cubic La3MgC in Pm-3m by r2SCAN+rVV10 → net magnetic moment 0.00 μB/formula unit
BaHg2Bi in Fm-3m by r2SCAN+rVV10 → net magnetic moment 0.00 μB/formula unit
tetragonal InVO4 in I41/a by DFT (PBEsol) → net magnetic moment 0.00 μB/formula unit
Ag2MnSnS4 in I-42m by revTPSS (remark: other calculations of this phase find no net moment) → net magnetic moment 5.00 μB/formula unit
y-Y2Si2O7 by r2SCAN+rVV10 → net magnetic moment 0.00 μB/formula unit
KHgF3 in Pnma by r2SCAN meta-GGA → net magnetic moment 0.00 μB/formula unit
RbVS2O8 in C2/m by HSE06 hybrid DFT (remark: another spin order may be lower) → net magnetic moment 2.00 μB/formula unit
γ-Nb4N3 in I4/mmm by r2SCAN meta-GGA → net magnetic moment 0.00 μB/formula unit
monoclinic Cs2BaNb2O7 in C2/m by r2SCAN meta-GGA → net magnetic moment 0.00 μB/formula unit
orthorhombic NiRu3Co2 in Amm2 by MGGAC (remark: another spin order may be lower) → net magnetic moment 4.17 μB/formula unit
orthorhombic CdZnV2O7 in Ima2 by r2SCAN meta-GGA → net magnetic moment 0.00 μB/formula unit
tetragonal Au2TiAl in P4/mmm by r2SCAN+D3(BJ) → net magnetic moment 1.09 μB/formula unit